First-principles data

Crystal; Symmetry; measured; Method; Result
BiNa2AsTe4; P2/m, #10; -; r²SCAN+rVV10 shifted to the HSE06 gap; "refractive index at long wavelengths 3.91; electronic permittivity 15.3; refractive index at 589 nm 5.33; birefringence at long wavelengths 0.611; birefringence at 589 nm 1.266; onset of direct absorption at 1 per μm 1.55 eV"
GeSe; Pmmn; GeSe (Pnma): refractive index 4.25 (at 589 nm); r²SCAN shifted to the HSE06 gap; "refractive index at long wavelengths 4.90; electronic permittivity 24.0; refractive index at 589 nm 5.98; birefringence at long wavelengths 1.749; birefringence at 589 nm 2.208; onset of direct absorption at 1 per μm 0.63 eV"
Rb2Zn(H2P2O7)2·2H2O; P-1, #2; -; r²SCAN shifted to the HSE06 gap; "refractive index at long wavelengths 1.52; electronic permittivity 2.32; refractive index at 589 nm 1.53; birefringence at long wavelengths 0.042; birefringence at 589 nm 0.043; Abbe number 86"
ScNaSiO4; Pnma, #62; -; r²SCAN shifted to the HSE06 gap; "refractive index at long wavelengths 1.71; electronic permittivity 2.93; refractive index at 589 nm 1.73; birefringence at long wavelengths 0.039; birefringence at 589 nm 0.042; Abbe number 52"